NdZnSbO (space group P4/nmm) was studied in r2SCAN with spin–orbit coupling (remark: The undoped crystal's own electrons and holes change the coefficient by 10 μV/K or more up to 10¹⁸ per cm³ at 300 K, up to 10¹⁹ at 600 K and up to 10²⁰ at 900 K, and the second set's often at heavier doping and lower temperature too. Those values, of which some even have their sign reversed, hang on the gap, and on giving electrons and holes the same relaxation time. r2SCAN usually makes a gap too narrow. In the DFT code and without spin-orbit coupling, HSE06 gives these bands a gap of 0.83 eV), where its carrier concentration n = p in the undoped material at 300 K equals 7.2e+16 cm⁻³, its carrier concentration n = p in the undoped material at 600 K equals 2.3e+18 cm⁻³ and its carrier concentration n = p in the undoped material at 900 K equals 1.1e+19 cm⁻³. Ag3Hg2In3Te8 (space group P-4) was studied in HSE06 with spin–orbit coupling, where its thermopower of the undoped material at 300 K assuming DOS-proportional scattering equals -793 μV/K, its thermopower of the undoped material at 600 K assuming DOS-proportional scattering equals -389 μV/K and its thermopower of the undoped material at 900 K assuming DOS-proportional scattering equals -256 μV/K. Zn2TiON2 (space group Cmc21) was studied in r2SCAN shifted to the HSE06 gap, where its index of refraction along a at a wavelength of 589 nm equals 2.61, its index of refraction along b at a wavelength of 589 nm equals 2.36 and its index of refraction for c-polarized light (589 nm) equals 2.31. Fe4Pd3 (space group I4/mmm) (at the lattice parameters of Fe4Co3) was studied in GGA-PBEsol, where its computed VBM–CBM gap equals 0.00 eV. The (110) surface of K2MnF4 (space group I4/mmm) (ending in half a plane of F over K2MnF2, from the bulk band edges) was studied in r2SCAN+U, where its surface electron affinity equals 1.45 eV. Within r2SCAN+rVV10, a C16H14CaN2O4(110) slab (space group C2/c) (terminated by half a layer of H, with H beneath, from the bulk band edges) is found to have a surface ionization potential of 5.58 eV. Ti4RhPd (space group P4/mmm) was studied in r²SCAN, where its E_form equals -0.55 eV atom⁻¹. Within r2SCAN+U, Cr2Si2O7 (space group C2/m) is found to have a single-crystal elastic constant C44 of 126 GPa, a single-crystal elastic constant C55 of 115 GPa, a single-crystal elastic constant C66 of 82.4 GPa, a single-crystal elastic constant C15 of -6.3 GPa, a single-crystal elastic constant C25 of 33.3 GPa and a single-crystal elastic constant C35 of 6.9 GPa.